r2SCAN gives the Ni₆BP₂(112̄1) surface (P6̄, no. 174) a r²SCAN adsorption energy of H₂O of -0.59 eV.